First-principles data

At the r²SCAN level, La2Pt3InSn4 (P-4m2) shows an intraband plasma frequency of 4.27 eV, an rms Fermi velocity ⟨v_F²⟩^(1/2) of 6.84 ×10⁵ m/s, a ρ·λ of 19.7 ×10⁻¹⁶ Ω m², a minimum plasma energy ħω_p of 2.86 eV, a maximum plasma frequency of 4.82 eV and a ρ × λ (best axis) of 15.9 ×10⁻¹⁶ Ω m².